Crystal & Space group & Method & Result \\
\hline
Br8 Cd1 Rb3 Tl3 & R$\bar{3}$m, no. 166 & r2SCAN+rVV10 shifted to the HSE06 gap & n(E ⊥ c) at 589 nm 1.87; RI at 589 nm (along c) 1.90 \\
NASICON-type Ti$_4$Sn(PO$_4$)$_6$ & - & r2SCAN shifted to the HSE06 gap & n(E ⊥ c) at 589 nm 1.93; RI at 589 nm (along c) 1.99 \\
Co2 Cs1 O6 Pa1 & Cmcm, no. 63 & r2SCAN+U shifted to the HSE06 gap & refractive index for 589 nm light polarised parallel to the a-axis 2.08; index of refraction along b at a wavelength of 589 nm 2.18; RI at 589 nm (along c) 1.87 \\
ordered Ge$_{0.75}$Si$_{0.25}$ & P$\bar{4}$m2, no. 115 & r2SCAN shifted to the HSE06 gap & n(E ⊥ c) at 589 nm 4.68; RI at 589 nm (along c) 4.64 \\
Cs(H3PO4)(H2PO4) & P21/c & r2SCAN shifted to the HSE06 gap & principal refractive index at 589 nm (27° from a) 1.50; refractive index (589 nm, 20° from c) 1.53; index of refraction along b at a wavelength of 589 nm 1.53 \\
Cu1 Mn1 O8 Pa2 & P1, no. 1 & r2SCAN shifted to the HSE06 gap & refractive index (589 nm, 50° from c) 2.46; refractive index at 589 nm in a direction 52° from the b axis 2.51; principal refractive index at 589 nm (47° from a) 2.58 \\
Cl8 Cu1 Ga2 Rb1 & P$\bar{3}$, no. 147 & r2SCAN+rVV10 shifted to the HSE06 gap & n(E ⊥ c) at 589 nm 1.81; RI at 589 nm (along c) 1.79 \\
Rb3 Sc1 Te6 Y2 & C2/m, no. 12 & r2SCAN+rVV10 shifted to the HSE06 gap & refractive index along c* at a wavelength of 589 nm 2.56; index of refraction along b at a wavelength of 589 nm 2.85; refractive index for 589 nm light polarised parallel to the a-axis 2.85 \\
Cs3OF & P21/m & r2SCAN+rVV10 shifted to the HSE06 gap & principal refractive index at 589 nm (axis nearly normal to the ab plane) 1.82; index of refraction along b at a wavelength of 589 nm 1.89; principal refractive index at 589 nm (10° from a) 2.01 \\
K1 Li12 Na2 O16 Rb1 Si4 & I4/m, no. 87 & r2SCAN shifted to the HSE06 gap & n(E ⊥ c) at 589 nm 1.60; RI at 589 nm (along c) 1.59 \\
Mn1 O1 S1 Sr1 & Cmc2$_1$, no. 36 & r2SCAN shifted to the HSE06 gap & refractive index for 589 nm light polarised parallel to the a-axis 2.24; index of refraction along b at a wavelength of 589 nm 2.10; RI at 589 nm (along c) 2.10 \\
Br6 Cs1 Dy1 Ge1 & P312, no. 149 & r2SCAN+rVV10 shifted to the HSE06 gap & n(E ⊥ c) at 589 nm 1.96; RI at 589 nm (along c) 1.91 \\